* Ba4Ge3O10 (I4/mmm), -0.75% uniaxial strain along [110]: PET-MAD-S 1.6+D3(BJ) (machine-learned potential) lowest q = 0 optical phonon frequency ν_opt (minus sign if imaginary) 68.32 cm⁻¹
* Sn2MoHfS8 (C2/m): DFT-r2SCAN lowest q = 0 optical phonon frequency ν_opt (minus sign if imaginary) -85.65 cm⁻¹
* Ag2RhMg3 (P4/mmm): PET-MAD-S 1.6 (machine-learned potential) lowest q = 0 optical phonon frequency ν_opt (minus sign if imaginary) 84.46 cm⁻¹
* CdGePAs (I212121): DFT-PBEsol lowest q = 0 optical phonon frequency ν_opt (minus sign if imaginary) 48.94 cm⁻¹, directionally averaged lattice thermal conductivity κL at 300 K 8.153 W/m-K, lattice thermal conductivity (κxx + κyy + κzz)/3 at 300 K with one isotope per element 8.319 W/m-K